Computed values

C24H42As2Cl2Pt (space group P-1) was studied in r2SCAN+rVV10, where its bulk over shear modulus equals 2.62, its longitudinal sound speed equals 3.06 km/s, its transverse sound speed equals 1.54 km/s, its mean sound speed equals 1.73 km/s, its Debye temperature equals 244 K and its minimum lattice thermal conductivity equals 0.77 W/(m K).
Sc4GeTe2S (space group P2/m) was studied in DFT-r2SCAN (remark: metallic, and in good metals electrons carry most of the heat), where its bulk over shear modulus equals 1.51, its longitudinal sound speed equals 5.39 km/s, its transverse sound speed equals 3.20 km/s, its mean sound speed equals 3.54 km/s, its Debye temperature equals 375 K and its minimum lattice thermal conductivity equals 0.83 W/(m K).